{"compound": "CaCN2", "space_group": "#166", "method": "DFT (PBEsol)", "density [g/cm³]": 2.33, "expt.": "density = 2.29 g/cm³ (given as specific gravity)"}
{"compound": "2H-BaNiO3", "method": "r2SCAN+rVV10", "density [g/cm³]": 6.24, "cohesive energy [eV/atom]": 5.16}
{"compound": "Ag3TaS4", "space_group": "#218", "method": "r2SCAN meta-GGA", "density [g/cm³]": 5.89, "energy above competing phases [meV/atom]": 85, "cohesive energy [eV/atom]": 4.04}
{"compound": "LiOH·H2O", "space_group": "#28", "method": "rev-vdW-DF2", "density [g/cm³]": 1.61, "expt.": "LiOH(H2O) (monoclinic, C2/m): density = 1510 kg/m³ (298 K)"}
{"compound": "Pd3Pt5P", "space_group": "#63", "method": "r2SCAN meta-GGA", "density [g/cm³]": 16.34, "energy above competing phases [meV/atom]": 15, "cohesive energy [eV/atom]": 5.11, "states at Fermi level [per eV per atom]": 0.84}
{"compound": "RbTlO2", "space_group": "#166", "method": "r2SCAN+rVV10", "density [g/cm³]": 8.08, "energy above competing phases [meV/atom]": -84, "cohesive energy [eV/atom]": 3.41}
{"compound": "Rb2ReF6", "space_group": "P-3m1", "method": "r2SCAN meta-GGA", "density [g/cm³]": 5.27, "energy above competing phases [meV/atom]": -74, "cohesive energy [eV/atom]": 4.37}
{"compound": "LiCaNi2N2", "space_group": "#115", "method": "r2SCAN meta-GGA", "density [g/cm³]": 4.21, "cohesive energy [eV/atom]": 4.24, "states at Fermi level [per eV per atom]": 0.409}
{"compound": "SrZn2Sn2", "space_group": "P21/m", "method": "r2SCAN meta-GGA", "density [g/cm³]": 6.23, "energy above competing phases [meV/atom]": -9, "cohesive energy [eV/atom]": 2.65, "states at Fermi level [per eV per atom]": 0.18}
{"compound": "RbAcZr2O6", "space_group": "#31", "method": "r2SCAN meta-GGA", "density [g/cm³]": 6.76, "energy above competing phases [meV/atom]": -5, "cohesive energy [eV/atom]": 6.72}
{"compound": "CsCuCd2Te3", "space_group": "#17", "method": "r2SCAN+rVV10", "density [g/cm³]": 5.56, "energy above competing phases [meV/atom]": 57, "cohesive energy [eV/atom]": 2.75}
{"compound": "La5ThTl2", "space_group": "P4/mmm", "method": "DFT (PBEsol)", "density [g/cm³]": 9.13, "states at Fermi level [per eV per atom]": 1.44}